Simulation summary

* RbBeSb (P63/mmc): r2SCAN+D4 theoretical smallest direct gap 1.222 eV
* Mn3RuS6 (R-3): r²SCAN quadrupole coupling size (S) 6.43 MHz, highest NQR line (S) 3.22 MHz
* V2O5 (C2/m, #12): GW (G₀W₀@r2SCAN) theoretical band gap 3.15 eV; vs expt.: V2O5 (Pmmn): band gap = 2.2 eV
* CrMgYS4 (Imma, #74): r²SCAN rms displacement along one axis at 298 K (Y) 0.099 Å, rms displacement along one axis at 298 K (Mg) 0.102 Å, rms displacement along one axis at 298 K (Cr) 0.084 Å, rms displacement along one axis at 298 K (S) 0.093 Å
* Ga2Ba3Sb4 (C2/m, #12), CB electrons: r2SCAN with spin–orbit coupling (remark: The undoped crystal's own electrons and holes change the coefficient by 10 μV/K or more up to 10²⁰ per cm³ at 300 K, up to 10²⁰ at 600 K and up to 10²¹ at 900 K, and the second set's often at heavier doping and lower temperature too. Those values, of which some even have their sign reversed, hang on the overlap, and on giving electrons and holes the same relaxation time. r2SCAN can close a real gap. HSE06 gives these bands no gap) Seebeck coefficient at 300 K (doping 1e+18 per cm³) -7 μV/K, Seebeck coefficient at 300 K (doping 1e+19 per cm³) -7 μV/K, Seebeck coefficient at 300 K (doping 1e+20 per cm³) -11 μV/K, Seebeck coefficient at 300 K (doping 1e+21 per cm³) -12 μV/K
* PdMg2H4 (I4/mmm, #139): PET-MAD-S 1.6 (machine-learned potential) bulk modulus 72 GPa
* Ga12Ba32O (P1, #1): r2SCAN+rVV10 formation energy -0.39 eV per atom
* Sn4ZnMn (I4/mcm, #140): r²SCAN states at Fermi level with spin-orbit coupling 0.49 per eV per atom
* MgAg2GeTe4 (I-42m, #121), wavelength: 780, thickness: 2000, diameter: 20, bias: 3, gap: HSE06, bands: hse06: AMSET (on HSE06's bands) mobility of electrons in the photodiode 1093.8 cm²/(V s), mobility of holes in the photodiode 192.9 cm²/(V s)
* Pd(O2)F2 (P-1): r2SCAN+rVV10 shear modulus 20.5 GPa, Young's modulus 52.1 GPa, Poisson ratio 0.27, density 4.78 g/cm³, hydrostatic bulk modulus 32.8 GPa, universal anisotropy index 0.99
* NbHf3O (R-3m, #166): AM05 density of states within about 0.4 eV of the Fermi level 0.702 states/eV per atom
* ZrO2 (111) (baddeleyite type) with a Pd (111) overlayer: r2SCAN+rVV10 spacing 1.75 Å